Simulation summary

With r2SCAN meta-GGA, we obtain for Ir alloyed with Sr (T = 750 K) a ΔG_seg at grain boundaries of -2.454 eV, a lowest site segregation energy ΔE_seg of -2.920 eV and a volume change per dissolved impurity atom of 10.416 Å^3.
Calculations on Al alloyed with Mg (T = 850 K) with r2SCAN meta-GGA yield a ΔG_seg at grain boundaries of -0.316 eV, a lowest site segregation energy ΔE_seg of -0.421 eV and a volume change per dissolved impurity atom of 5.551 Å^3.